DFT results

FeSO4 (Pnma)
functional: r2SCAN+U, with HSE06's ε∞
wavenumber of the highest vibrational mode at the Brillouin zone center with TO–LO splitting: 1239 cm^-1
spectral width with ε′ < 0 between 770 and 1250 cm⁻¹: 55 cm^-1